First-principles data

Q: What does GFN1-xTB (tight binding) give for SiSn in Imm2?
A: The conventional cell volume is 229.2 Å³ and the number of formula units Z is 4.